First-principles data

ScAgAu2Al2 in P-3m1 by r2SCAN -> Sc 3d projected DOS at the Fermi level (states/eV per Sc atom) 1.13, Ag 4d projected DOS at the Fermi level (states/eV per Ag atom) 0.077, Au 5d projected DOS at the Fermi level (states/eV per Au atom) 0.097, Al 3p projected DOS at the Fermi level (states/eV per Al atom) 0.38